Compound  Symmetry  Case  Method  Remark  Mean electron mass [m_e]
WHfO5  Cm  -  DFT-r2SCAN  doubtful  0.76
1T-PtS2  P-3m1  +6.75% shear strain between [11-20] and [0001]  DFT-r2SCAN  -  0.30